Calculations on α-KGdW with r²SCAN+U, with HSE06's ε∞ yield a highest vibration at Γ, with the longitudinal shift of 944 cm⁻¹.